Simulation summary

Formula & Symmetry & Case & Functional & Film's refractive index n at 365 nm & Film's extinction coefficient k at 365 nm \\
\hline
Li$_2$In$_2$AlGe$_2$As & #44 & gap: own, wavelength: 365, period: 100, width: 30, height: 150 & r2SCAN, with independent particles & 3.95 & 2.77 \\